Simulation summary

monoclinic Sn$_{5}$O$_{6}$ [P2$_{1}$/c], at 300 K
functional: r²SCAN+rVV10
phonon thermal conductivity (κ$_{ph}$): 4.2 W/(m K)
isotopically pure κ$_{ph}$: 4.3 W/(m K)
lattice thermal conductivity of a polycrystal with 100 nm grains: 2.7 W/(m K)
thermal diffusivity of the lattice: 2.1 mm²/s
ρc_v: 1.96 MJ/(m³ K)
anharmonic phonon linewidth as a percentage of phonon frequency (weighted by heat capacity): 1.5

tetragonal BiSn$_{2}$Sr$_{2}$ [P4/mbm], 119Sn nuclear gamma resonance (NGR) spectrum
functional: r²SCAN+rVV10
Sn Mössbauer isomer shift with respect to CaSnO$_{3}$ or SnO$_{2}$: 2.17 mm/s
nuclear quadrupole splitting of Sn: 1.38 mm/s
principal component of the electric field gradient at the tin site: -16.5 ×10²¹ V/m²
quadrupole asymmetry parameter for tin: 0.23

Ni8SbP2 [C2/m], 121Sb Mössbauer spectrum
functional: r2SCAN
Sb isomer shift relative to InSb: 3.20 mm/s
nuclear quadrupole coupling constant of antimony: -5.13 mm/s
principal component of the electric field gradient at the antimony site: 11.7 ×10²¹ V/m²
quadrupole asymmetry parameter for antimony: 0.27

orthorhombic IrBa$_{3}$O$_{5}$(0 0 1) surface [Immm], top layer Ba, then 2 O
functional: r2SCAN
isotropic part of the surface stress tensor (positive for tension): 0.4 N/m

Ni$_{4}$PtFeMn$_{4}$, (110)-oriented slab, about 9 Å thick (on the ordered crystal's own axes), with Pd for the outermost Mn
functional: HISS
DOS within ~0.2 eV of E$_{F}$: 0.180 states/eV per atom
largest local magnetic moment (spin contribution): 4.262 μB

orthorhombic Al$_{3}$GaNb$_{4}$Ta$_{2}$ [Amm2], spin-orbit: if heavy
functional: the bands' velocities (r²SCAN, with PBEsol's spin-orbit correction)
plasma energy ħω_p (r2SCAN): 3.49 eV

rhombohedral SrAm$_{2}$P$_{2}$O$_{8}$ [R$\bar{3}$m]
functional: r2SCAN
Am 6d electron count per atom (filled states): 0.9
centre of gravity of the occupied Am 6d states with respect to the top of the valence band: -7.06 eV
Am 5f electron count per atom (filled states): 6.9
centre of gravity of the occupied Am 5f states with respect to the top of the valence band: -0.28 eV
P 3p electron count per atom (filled states): 1.1
centre of gravity of the occupied P 3p states with respect to the top of the valence band: -9.10 eV

tetragonal InFeSc$_{2}$ [P4/mmm]
functional: PBEsol+DMFT
largest long-lived d-shell local moment in the paramagnetic state: 0.241 μB
largest instantaneous d-shell moment m$_{inst}$: 1.693 μB
mass enhancement factor: 1.230

Sn6O [P-31m]
functional: HSE06
formation energy from the elements: 0.05 eV/atom

rhombohedral Al$_{2}$NiZr [R$\bar{3}$m]
functional: r2SCAN
Zr 4d electron count per atom (filled states): 3.1
occupied Zr 4d band center relative to the Fermi level: -1.75 eV
Ni 3d electron count per atom (filled states): 8.9
occupied Ni 3d band center relative to the Fermi level: -2.08 eV
Al 3p electron count per atom (filled states): 2.4
occupied Al 3p band center relative to the Fermi level: -3.38 eV

trigonal CdAgNaSeS [P3m1], 3 + 3 superlattice
functional: PBEsol
mean atomic volume: 22.3 Å^3/atom

orthorhombic In$_{5}$Pd$_{3}$Ca [Cmcm]
functional: r2SCAN
ħω_p: 3.90 eV
RMS Fermi velocity: 6.09 ×10⁵ m/s
ρλ: 21.2 ×10⁻¹⁶ Ω m²
plasma frequency along the direction where it is lowest: 2.82 eV
largest principal plasma frequency: 4.78 eV
best-axis ρλ: 15.1 ×10⁻¹⁶ Ω m²

I4mm Pb2ZrTiO6(100) [perovskite (110)] on Cmcm InBr(110)
functional: r²SCAN+rVV10 with HSE06 band edges
hole barrier from Pb$_{2}$ZrTiO$_{6}$ into InBr: -2.43 eV

orthorhombic AlMnTa(1 1 1) surface [Cmcm]
functional: r2SCAN
electron work function: 4.17 eV

tetragonal ThOS [P4/nmm], at 300 K
functional: r2SCAN
frequency at 50% cumulative lattice thermal conductivity: 60 cm-1
frequency at 90% cumulative lattice thermal conductivity: 302 cm-1

tetragonal Cu$_{2}$V(0 0 1) surface [I4/mmm], 11.3 Å film
functional: HSE06
calculated bandgap: 0.00 eV

tetragonal Mn$_{2}$YP$_{2}$ [I4/mmm]
functional: r2SCAN
yttrium 4d density of states at the Fermi energy per eV per yttrium atom: 0.48
manganese 3d density of states at the Fermi energy per eV per manganese atom: 0.70
phosphorus 3p density of states at the Fermi energy per eV per phosphorus atom: 0.29

tetragonal CaMoO$_{4}$(001) deposited on 4H SiC(11$\bar{2}$0)
functional: r²SCAN+rVV10
interfacial work of separation: 2.26 J/m2
minimum atom–atom distance between film and substrate: 1.66 Å
interface dipole (ID): -0.902 eV

NiPdCuAl [I-4m2]
functional: r2SCAN
nickel 3d density of states at the Fermi energy per eV per nickel atom: 0.32
palladium 4d density of states at the Fermi energy per eV per palladium atom: 0.12
copper 3d density of states at the Fermi energy per eV per copper atom: 0.11
aluminum 3p density of states at the Fermi energy per eV per aluminum atom: 0.26

orthorhombic AgCaSb [Pnma], La-for-Ca substitution (LaCa), in the growth that favours it most
functional: r²SCAN with HSE06 band edges
remark: further charges may be stable
formation energy (charge +1, Fermi level at VBM): 0.56 eV
formation energy (charge 0, Fermi level at VBM): 0.96 eV

filled skutterudite Fe$_{4}$YP$_{12}$(2 1 1) surface, top layer P, then YFe$_{2}$ and, on the other side, top layer P, then P and P
functional: r2SCAN
averaged surface energy E$_{surf}$: 1.78 J/m2
tensile surface stress averaged over both faces and all in-plane directions: 0.2 N/m

orthorhombic Sc$_{4}$Sb$_{3}$Se [Cmmm]
functional: PBEsol + spin-orbit coupling
energy below which phonons contribute half of the electrical resistivity at 77 K: 16 meV

triclinic SnMn$_{2}$TlO$_{6}$ [P1]
functional: HSE06
calculated bandgap: 1.09 eV

monoclinic BiY$_{5}$Se$_{5}$ [C2/m]
functional: r²SCAN+rVV10
bulk modulus K: 64 GPa

antiferroelectric PbZrO$_{3}$(011) on cubic CsH(111)
functional: r²SCAN+rVV10 with HSE06 band edges
hole barrier from PbZrO$_{3}$ into CsH: -1.43 eV
electron barrier from CsH into PbZrO$_{3}$: -1.12 eV

tetragonal SnPd$_{5}$La [P4/mmm]
functional: r2SCAN
average interband ε₂ between 800 and 2500 nm: 19

orthorhombic PdAgSbSe$_{3}$ [P2$_{1}$2$_{1}$2$_{1}$]
functional: r²SCAN+rVV10
electron effective mass m$_{n}$* (density of states): 0.74 m₀
CB effective density of states at room temperature: 1.6e+19 cm⁻³
gap to the next-higher conduction band: 0.37 eV
effective hole mass: 0.98 m₀
effective hole mass for density of states calculations: 2.4 m₀
N$_{V}$ (300 K): 9.6e+19 cm⁻³

monoclinic Nb$_{4}$Mg$_{3}$O$_{12}$F$_{2}$ [C2/c]
functional: r2SCAN
calculated bandgap: 4.11 eV

orthorhombic VWC$_{2}$ [Pmm2]
functional: MACE-MPA-0 (machine-learned potential)
softest optical mode frequency at q = 0 (negative if unstable): 175.1 cm-1

monoclinic BaAs$_{2}$ [Pc]
functional: r²SCAN+rVV10
stiffness coefficient c$_{44}$: 22.1 GPa
stiffness coefficient c$_{55}$: 24.5 GPa
stiffness coefficient c$_{66}$: 17.8 GPa
stiffness coefficient c$_{15}$: -5.0 GPa
stiffness coefficient c$_{25}$: 1.6 GPa
stiffness coefficient c$_{35}$: -1.5 GPa

GaAs/In$_{0.125}$Al$_{0.625}$Ga$_{0.25}$P, pseudomorphic on GaAs(001)
functional: HSE06 + spin-orbit coupling
electron barrier from GaAs into In$_{0.125}$Al$_{0.625}$Ga$_{0.25}$P: -0.081 eV
hole barrier from GaAs into In$_{0.125}$Al$_{0.625}$Ga$_{0.25}$P: 0.697 eV
calculated E$_{g}$(GaAs): 1.304 eV
calculated E$_{g}$(In$_{0.125}$Al$_{0.625}$Ga$_{0.25}$P): 1.921 eV

Ca2NpMoO6 [P21/c]
functional: r²SCAN+U
E$_{hull}$: 25 meV per atom
calculated density: 6.38 g/cc
formation energy per atom including spin-orbit coupling: -3.103 eV/atom